DFT results

Within r2SCAN, Ru<sub>3</sub>O<sub>8</sub> [Pmna] is found to have a conventional cell volume (Z = 2) of 231.9 Å³.

ScIrZn<sub>2</sub> [Pmmn] was studied in r2SCAN, where its unit cell volume (Z = 2) equals 122.0 Å³ and its volume per atom equals 15.25 Å³.

KTi8O16 [P-1, #2] was studied in r2SCAN+U, where its volume of the conventional unit cell (Z = 1) equals 308.0 Å³ and its volume per atom equals 12.32 Å³.

TlMgF<sub>3</sub> [Pm-3m] was studied in r2SCAN+rVV10, where its unit cell volume (5 atoms) equals 66.55 Å³.